According to PET-OMat-S (machine-learned potential), MoTi (Pmmn, orthorhombic) has a bulk modulus B of 160 GPa. At the DFT (r2SCAN) level, Al₄C₅Hf₂ (R-3m, rhombohedral) shows a bulk modulus B of 198 GPa. According to DFT (r2SCAN), Rh2AgSn4 (R-3m) has a bulk modulus B of 97 GPa. At the r2SCAN+U level, FeAlTiO5 (Cmc21) shows a bulk modulus B of 201 GPa. At the r2SCAN+rVV10 level, NOSn₂Sr₆ (Fm-3m, cubic) shows a bulk modulus B of 49 GPa. According to DFT (r2SCAN), Al₅Fe₆Mo (Immm, orthorhombic) has a bulk modulus B of 122 GPa. According to DFT (r2SCAN), L12 Mn₃Sb has a bulk modulus B of 70 GPa. According to DFT (r2SCAN), Ti3Ga2Al3 (Pmmm) has a bulk modulus B of 119 GPa. At the DFT-PBEsol level, Br₄InRb₂Tl (P2/m, monoclinic) shows a bulk modulus B of 17 GPa. According to DFT (r2SCAN), CuPt₇Zn (P312, trigonal) has a bulk modulus B of 244 GPa. According to r2SCAN+rVV10, FeRb₃S₃ (P2₁/c, monoclinic) has a bulk modulus B of 21 GPa. According to DFT (r2SCAN), LaY7 (Fm-3m) has a bulk modulus B of 36 GPa. At the r2SCAN+rVV10 level, Bi₄SY₅ (I4/m, tetragonal) shows a bulk modulus B of 65 GPa. At the DFT (r2SCAN) level, As₄CoRu (P2/m, monoclinic) shows a bulk modulus B of 149 GPa. According to DFT (r2SCAN), Nb₄RuS₈ (P6₃/mmc, hexagonal) has a bulk modulus B of 104 GPa. At the r2SCAN+rVV10 level, BrLa₃O₂OsSbSi (P4/nmm, tetragonal) shows a bulk modulus B of 76 GPa. According to r2SCAN+rVV10, Ni₂Se₂TeV (P2₁/m, monoclinic) has a bulk modulus B of 32 GPa. According to DFT (r2SCAN), B₁₂CuLiSi₂ (P-1, triclinic) has a bulk modulus B of 179 GPa. At the hybrid DFT (HSE06) level, La2AlSi2 (Immm) shows a bulk modulus B of 75 GPa. At the DFT (r2SCAN) level, Mn₃Ni (P4/mmm, tetragonal) shows a bulk modulus B of 101 GPa. At the r2SCAN+U level, CuO₃Y (Pbcm, orthorhombic) shows a bulk modulus B of 145 GPa. According to DFT (r2SCAN), SrCa3Si2 (P21/m) has a bulk modulus B of 38 GPa. At the Stillinger-Weber (force field) level, Cd₃Hg₄SSe₆ (Cm, monoclinic) shows a bulk modulus B of 54 GPa. At the DFT (r2SCAN) level, CaMgS₂ (P4/mmm, tetragonal) shows a bulk modulus B of 68 GPa. At the DFT (r2SCAN) level, BaFNb₄O₅ (P4/mmm, tetragonal) shows a bulk modulus B of 180 GPa. According to DFT (r2SCAN), AuDyNi₄ (F-43m, cubic) has a bulk modulus B of 163 GPa. According to DFT (r2SCAN), AlIrSc₄ (F-43m, cubic) has a bulk modulus B of 86 GPa. According to DFT (r2SCAN), GaLiMo₂O₈ (P-1, triclinic) has a bulk modulus B of 61 GPa. According to DFT (r2SCAN), Mg₃O₆Se (R-3, rhombohedral) has a bulk modulus B of 147 GPa. At the MACE-MPA-0 (machine-learned potential) level, Al₃CoCu₂ (P-3m1, trigonal) shows a bulk modulus B of 152 GPa. At the DFT-PBEsol level, Pt7Ge (Fm-3m) shows a bulk modulus B of 262 GPa. At the DFT (r2SCAN) level, InCrS2 (Cm) shows a bulk modulus B of 27 GPa.